Calculations on Sr3Ir7Zn2 (R-3m) with DFT-r2SCAN yield a net magnetic moment μ of 0.08 μ_B/atom.
Calculations on a Ge-on-Cu antisite in wurtzite-stannite Cu2CdGeSe4 (in the growth that favours it most) with r2SCAN with HSE06 band edges yield an E_form (E_F at midgap) of 1.25 eV.
With r2SCAN with HSE06 band edges, we obtain for an Ir-site vacancy in IrTaO4 (I4_1md) (in the growth that favours it most) (remark: further charges may be stable; The perfect crystal gains by a distortion that a defect or a carrier set off in another calculation, so it is probably unstable at 0 K, and these numbers are for the undistorted form) an E_form (E_F at midgap) of -1.29 eV.
Calculations on CaEu2IrO6 (P2_1/c) with DFT-r2SCAN yield a net magnetic moment μ of 1.10 μ_B/atom.
Calculations on ZrTe (P4/nmm) with DFT-PBEsol yield a theoretical band-gap energy of 0.00 eV.
With derived from a search for surface states (r2SCAN+rVV10), we obtain for CuAu-ordered Ga0.5Al0.5As (remark: may differ on a face or cut of like energy) a surface-to-bulk band gap ratio (semilocal DFT) of 81 %.
With DFT-r2SCAN, we obtain for Te migration by the vacancy mechanism in SiC (P63mc) (4H, on Si's site, paired with a vacancy of Si, charge -2) a migration energy for two-dimensional diffusion in the (0 0 1) plane of 4.37 eV, a highest saddle-point energy for solute jumps of 2.14 eV and an upper bound for the barrier height of long-range 3-D migration of 4.99 eV.
Calculations on C10H11Cl5N2Re (P2_1/m) with r2SCAN+rVV10 yield an electron density-of-states effective mass of 11 m0, an effective density of states in the conduction band at 300 K of 9.2e+20 cm⁻³, an energy separation to the next conduction band of the same spin of 0.01 eV, an effective mass of holes of 18 m0, a density of states effective mass of holes of 13 m0 and a VB effective density of states at 300 K of 1.2e+21 cm⁻³.
Calculations on the (001) surface of BiCuSF2 (Cmcm) (ending in half a plane of Cu over F) with DFT-r2SCAN yield a filled surface-state level above E_v of 0.45 eV and an azimuthally averaged tensile surface stress of 0.4 N/m.
With DFT-r2SCAN, we obtain for Sc3Pd (Cmcm) a mean Bader atomic volume of scandium of 17.7 Å3 and a mean Bader atomic volume of palladium of 34.6 Å3.
Calculations on FeNiRhZn (F-43m) with DFT-r2SCAN yield a formation enthalpy of -0.27 eV per atom.
With DFT-PBEsol, we obtain for V2Co3Pd (C2) a formation enthalpy of -0.09 eV per atom.